First-principles data

Ba$_4$ZrN$_4$ [P-1]
functional: r²SCAN with spin–orbit coupling
remark: The undoped crystal's own electrons and holes change the coefficient by 10 μV/K or more up to 10¹⁸ per cm³ at 900 K, and the second set's often at heavier doping and lower temperature too. Those values hang on the gap, and on giving electrons and holes the same relaxation time. r2SCAN usually makes a gap too narrow
undoped Seebeck coefficient with scattering by density of states (600 K): -704 μV/K
undoped Seebeck coefficient with scattering by density of states (900 K): -562 μV/K